HSE gives LiLa2CuO2Te2 [P-4m2] a calculated Eg^dir of 2.74 eV, a calculated energy gap including spin-orbit interaction of 2.40 eV and a calculated smallest same-k valence-to-conduction gap with SOC of 2.50 eV.
r²SCAN gives gallium nitride [P42/mnm] a calculated Eg^dir of 2.34 eV. As measured, GaN (2H, P63mc) has a band gap of 3.4 eV.
HSE gives double perovskite Nd2MgIrO6 (remark: 4f levels left out) a calculated Eg^dir of 1.53 eV.
HSE predicts that Nd3CuSiS7 [P63] (remark: 4f levels left out) has a calculated Eg^dir of 2.71 eV.